DFT results

We ran PET-OMat-S (machine-learned potential) on Ta3W4Cr [P4/mmm] and found that its unit-cell volume (8 atoms) is 130.5 Å³ and its volume per atom is 16.32 Å³. When cubic Laves phase ZrFe2 is calculated with PBEsol, the unit-cell volume is 331.9 Å³, the number of formula units Z is 8 and the volume per atom is 13.83 Å³. When ScPdIn5 [P4/mmm] is calculated with r2SCAN, the unit-cell volume (7 atoms) is 156.3 Å³. When Ga4PAs3 [Pc] is calculated with PET-OMAD-S (machine-learned potential), the unit-cell volume is 352.3 Å³ and the number of atoms in the cell is 16. We ran PBEsol on beta-zirconium [Im-3m] and found that its unit-cell volume (2 atoms) is 43.59 Å³ and its volume per atom is 21.79 Å³. When Cu8ScIn7Se8S8 [C2] is calculated with r²SCANh, the unit-cell volume is 1455 Å³ and the number of formula units Z is 2. We ran PBEsol on Zn4InHg3Al4 [I4mm] and found that its unit-cell volume (Z = 2) is 442.9 Å³. When CuAu-ordered GaInSb2 is calculated with PBE+D3(BJ), the unit-cell volume (4 atoms) is 126.5 Å³. When Ba3Ga3PaGe2O14 [P321] is calculated with r2SCAN, the unit-cell volume (Z = 1) is 355.6 Å³. When diamond-cubic Ge [Fd-3m] is calculated with PET-OMat-S (machine-learned potential), the unit-cell volume is 191.9 Å³ and the number of atoms in the cell is 8. When GdRhO3 [Cmcm] is calculated with r2SCAN, the unit-cell volume (Z = 4) is 228.6 Å³ and the volume per atom is 11.43 Å³. When Y3InTe2 [Immm] is calculated with r2SCAN, the unit-cell volume (Z = 2) is 356.5 Å³. When Ga4NbO8 [C2/m] is calculated with r2SCAN, the unit-cell volume (26 atoms) is 298.7 Å³. When TaNb2Mo3 [Cmm2] is calculated with r2SCAN, the unit-cell volume is 200.4 Å³ and the number of atoms in the cell is 12. When Gd2O2Se [P-3m1] is calculated with PBE, the unit-cell volume is 91.30 Å³ and the number of formula units Z is 1. We ran PBE on MgHgZn2 [Fm-3m] and found that its unit-cell volume (16 atoms) is 281.2 Å³ and its volume per atom is 17.58 Å³.